Calculated properties

DFT-PBEsol run on Li [Im-3m, no. 229] finished: volume of the unit cell (2 atoms) = 40.17 Å³
DFT (LDA) run on KLaTi2O6 [Pmm2] finished: cell volume V (10 atoms) = 114.9 Å³, volume per atom = 11.49 Å³